When CdHg3SeS3 (space group R3m) is calculated with PBEsol+D3(BJ) (remark: doubtful: it includes the strain energy of another functional's geometry), the formation energy referenced to the P-43m phases of CdHg3Se4 and CdHg3S4 is 3.524 meV per atom.